DFT results

| Compound | Space group | Method | Atomic volume [Å³/atom] |
|---|---|---|---|
| AuLi2NaI4 | I-42m | mBEEF | 35.0 |
| SnIn4Se4 | Pa-3 | r2SCAN+rVV10 | 28.9 |